Computed values

Calculations on KNbO3/Ba0.5Sr0.5TiO3 on KNbO3(001) with a dielectric-dependent hybrid + SOC yield a VBO (KNbO3 relative to Ba0.5Sr0.5TiO3) of -0.152 eV, a calculated energy gap of KNbO3 of 2.889 eV and a calculated energy gap of Ba0.5Sr0.5TiO3 of 3.214 eV.
With DFT (r2SCAN), we obtain for the point defect V_Hg (q = 0) in CdHgZn2S4 (P-42m) (32-atom cell) an average outward breathing displacement of the defect's nearest neighbours of -0.132 Å and a largest host-atom relaxation distance of 0.212 Å.
With r²SCAN+rVV10, we obtain for K3As (P63/mmc) a principal EFG component Vzz at the As site of 1.97 ×10²¹ V/m², a ηQ(As) of 0.00, an As quadrupolar coupling magnitude of 14.8 MHz and a maximum arsenic nuclear quadrupole resonance (NQR) frequency of 7.41 MHz.
With DFT (r2SCAN), we obtain for Y4Sn2C (I4/mmm) a D(EF) with spin-orbit interaction of 0.06 per eV per atom.
Calculations on Sr3IrC4 (C2/m) with DFT (r2SCAN) yield an unscreened free-carrier plasma energy ħω_p of 2.36 eV, a minimum unscreened plasma energy over polarizations of 1.60 eV, a position of the lowest plasmon resonance of 1.12 eV, a transparency bandwidth above the plasmon resonance of 0.00 eV and an αs (opaque sample) of 68 %.
With DFT (r2SCAN), we obtain for LaBiO2S (I4mm) a volume of 18.7 Å^3/atom.
Calculations on the point defect Ga_Sn in HfZr2SnSe8 (P-3m1) (1 in 4) with r²SCAN+D3(BJ) (remark: doubtful: the moment doesn't fit the electron count, so bands are partly filled on this k-mesh) yield a net spin magnetisation per cell of 0.790 μB and a max. atomic spin moment ms of 0.091 μB.
With DFT (r2SCAN), we obtain for BaRhCuSb2 (P4/nmm) a Ba 5d partial density of states at the Fermi level per eV per Ba atom of 0.48, a Rh 4d partial density of states at the Fermi level per eV per Rh atom of 1.22, a Cu 3d partial density of states at the Fermi level per eV per Cu atom of 0.082, a Sb 5s partial density of states at the Fermi level per eV per Sb atom of 0.040 and a Sb 5p partial density of states at the Fermi level per eV per Sb atom of 0.43.
With r²SCAN+rVV10, we obtain for Cs2Ce2S5 (Cmce) an energy above the convex hull of 24 meV atom⁻¹, a cohesive energy of the solid of 4.75 eV per atom and a ρ of 4.68 g/cm^3.
With HSEsol+SOC, we obtain for HfZrO4 (I41/a) a calculated bandgap of 5.91 eV.
With DFT (r2SCAN), we obtain for Sr6Al7O16 (I-43d) a volume of 16.2 Å^3/atom.
With r²SCAN with HSE06 band edges, we obtain for the point defect Ce_U in δ-UO3 (remark: The perfect crystal gains by a distortion that a defect or a carrier set off in another calculation, so it is probably unstable at 0 K, and these numbers are for the undistorted form) a number of unpaired electrons (q = +1) of 1, a number of unpaired electrons (q = 0) of 0.00 and a number of unpaired electrons (q = -2) of 0.00.
Calculations on Ba2BiSbS5 (Cmc21) with r²SCAN+rVV10 shifted to the HSE06 gap yield a RI at 589 nm (along a) of 3.96, a RI at 589 nm (along b) of 3.77 and a refractive index along the c axis at 589 nm of 3.55.
Calculations on EuRuGe (P4/nmm) with DFT (r2SCAN) yield a N(EF) of 0.62 per eV per atom.
Calculations on the point defect V_Se in trigonal Se (P3121) with hybrid DFT (HSE06) (remark: From another starting structure this defect rearranged the whole cell, so a lower form exists, its energies are upper limits, and its levels may be wrong) yield a (-1/-2) CTL above the VBM of 1.20 eV and a (-1/-2) CTL below the CBM of 0.37 eV.
With DFT (r2SCAN), we obtain for La2AuAl (P21/m) a real part ε1 of the complex permittivity for 633 nm light of -5.5 and an Im(ε) at 633 nm of 20.
Calculations on Sr2NbO4 (I4/mmm) with DFT (r2SCAN) yield a site-averaged Nb spin moment (incl. induced contributions) of 0.65 μB.
With r²SCAN on a learned potential's paths, we obtain for W migration by the vacancy mechanism in TaW7 (Im-3m) (path: the easiest) an E_mig of 2.28 eV.
With rSCAN, we obtain for Ba2WInO6 (Fm-3m) a formation energy from the elements of -2.60 eV per atom.
With r²SCAN with HSE06 band edges, we obtain for the point defect Si_Al in CaAl4S7 (Pmn21) (site 4b at 0.12 0.65 0.22) a PL band width W(300 K) for hole capture by the -1 state of 0.58 eV.
Calculations on MgSc2NbN4 (P2/m) with DFT (r2SCAN) yield a G of 173 GPa, a modulus of elasticity of 413 GPa, a ν of 0.20, a ρ of 5.05 g/cm^3, a modulus of hydrostatic compression of 226 GPa and an A^U of 0.03.
With DFT (r2SCAN), we obtain for La3Pd2Si2N3 (I4/mmm) a ρλ along the worst axis of 41.5 ×10⁻¹⁶ Ω m².
Calculations on ThHTeI (R3m) with r²SCAN+rVV10 yield an energy of exfoliation of 18.8 meV/Å², an E_exf of 70 meV atom⁻¹, an electrostatic potential step across the monolayer of 1.15 eV and a layer thickness between outermost atomic planes of 4.22 Å.
With DFT (r2SCAN), we obtain for Sr2La2Sc2O7S (Cmmm) an electronic part of the relative permittivity at the r²SCAN level of 4.30.
With DFT (r2SCAN), we obtain for MgInRhO4 (P4122) a me* (∥ ab) of 0.72 m_e and an electron effective mass along c of 5.5 m_e.
With DFT (r2SCAN), we obtain for MgMnW2O8 (P-1) (2 + 2 superlattice) (remark: not the ground state) a volume of 11.2 Å^3/atom.
With DFT (r2SCAN), we obtain for NaCr3Se3 (P63/m) an occupation n_3d per Cr atom of 4.9, an occupied Cr 3d band centre relative to the VBM of -1.68 eV, an occupation n_4p per Se atom of 4.8 and an occupied Se 4p band centre relative to the VBM of -3.23 eV.
With DFT (LDA), we obtain for InAuSb (F-43m) a volume of 24.5 Å^3/atom.
With r²SCAN+rVV10, we obtain for glassy Al-Y-Si-O (cation ratio Al:Y:Si = 45:30:25) (remark: a learned potential made the glass) a harmonic heat capacity at 100 K of 0.220 kJ/(kg K), a harmonic heat capacity at 150 K of 0.350 kJ/(kg K), a harmonic heat capacity at 200 K of 0.458 kJ/(kg K), a harmonic heat capacity at 250 K of 0.543 kJ/(kg K), a harmonic heat capacity at 300 K of 0.611 kJ/(kg K) and a harmonic heat capacity at 400 K of 0.706 kJ/(kg K).
Calculations on Al2SiSe (I-42d) with DFT (r2SCAN) yield an energy above the convex hull of 71 meV atom⁻¹, a cohesive energy of the solid of 3.96 eV per atom and a ρ of 2.85 g/cm^3.
Calculations on holes in Sn(AsO4)F (Pnma) with r²SCAN + SOC yield a maximum S²σ/τ at 300 K of 11 ×10¹⁰ W/(m K² s), a maximum S²σ/τ at 600 K of 15 ×10¹⁰ W/(m K² s) and a maximum S²σ/τ at 900 K of 16 ×10¹⁰ W/(m K² s).
Calculations on the point defect N_O in α-SnO (P4/nmm) with r²SCAN+rVV10 with HSE06 band edges yield an acceptor ionization energy (0/-1) of 0.11 eV and a (0/-1) CTL below the CBM of 0.16 eV.